Crystal & Symmetry & Case & Theory & Remark & Result \\
\hline
Na$_{5}$ReO$_{6}$ & C2/m & - & r2SCAN & - & main component V$_{zz}$ of the EFG tensor at Re -8.14 ×10²¹ V/m²; EFG asymmetry parameter η at the Re site 0.25; absolute value of the nuclear quadrupole coupling constant of rhenium 382 MHz; position of the highest-frequency peak in the rhenium NQR spectrum 113 MHz \\
BaNb$_{2}$N$_{4}$ & Cc & - & HSE06 & - & calculated minimum direct energy gap 3.28 eV; calculated energy gap including spin-orbit interaction 3.16 eV \\
La$_{3}$Mg$_{3}$Ir$_{2}$Pd & P$\bar{6}$2m & - & r2SCAN & - & calculated energy gap including spin-orbit interaction 0.00 eV \\
TaW6Ti & P4/mmm & - & LDA & doubtful: it includes the strain energy of another functional's geometry & ΔE$_{f}$ -0.09 eV/atom \\
In$_{4}$AsP$_{3}$ & Amm2 & temperature: 300 & HSE06 & - & largest eigenvalue of the κ$_{l}$ tensor at room temperature (HSE06 + BTE) 43.97 W/(m·K); direction-averaged LTC in the isotopically pure limit at room temperature (phonon BTE at the HSE06 level) 41.38 W/(m·K); τ$_{4ph}$⁻¹/τ$_{tot}$⁻¹ for heat-carrying phonons at room temperature (HSE06, Boltzmann equation) 25.1 %; phonon mean free path at which the normalized cumulative κ$_{L}$ reaches 0.5 (BTE with HSE06, T = 300 K) 752.6 nm; lattice thermal conductivity along the a axis at room temperature from the Boltzmann transport equation with HSE06 43.97 W/(m·K); lattice thermal conductivity κ$_{b}$ at room temperature from HSE06 BTE calculations 39.28 W/(m·K) \\
BaRh$_{2}$AsP & Cmcm & - & r2SCAN & - & B$_{0}$ 86 GPa \\
Ag$_{2}$CdGeSe$_{2}$Te$_{2}$ & C2 & - & r2SCAN & - & ΔE$_{f}$ -0.28 eV/atom \\
NbIrSi & Imma & on the lattice of NbNiSi & r2SCAN & - & calculated bandgap 0.00 eV \\